Task: estimate the r2SCAN+rVV10 shifted to the HSE06 gap result for CsSe₃TiTl (space group C2/m).
Answer: refractive index at 589 nm (along b) 2.52, refractive index at 589 nm (at 20° from a) 2.55 and refractive index at 589 nm (at 55° from c) 2.85

Q: What does DFT-PBEsol give for scandium vanadate (space group Cmcm)?
A: The lowest optical phonon at the zone centre (negative if imaginary) is 131.1 cm⁻¹, the mean electronic relative permittivity is 4.507, the mean lattice thermal conductivity at 300 K is 8.575 W/(m K), the mean lattice thermal conductivity at 300 K with a single isotope of each element is 8.584 W/(m K) and the long-wavelength refractive index (mean over directions) is 2.123.

Task: estimate the DFT-r2SCAN result for BaVS3 (space group Cmc21).
Answer: energy above hull 15 meV/atom, cohesive energy 4.77 eV/atom and density 4.05 g/cm³
Measurements on BaVS3 (hexagonal, P63/mmc) find a density of 4.28 g/cm³ (X-ray diffraction).

Q: What does DFT-r2SCAN give for ErPt2Si (space group Pnma)?
A: The interband ε2 (3 eV) is 13 and the interband ε2 (5 eV) is 8.0.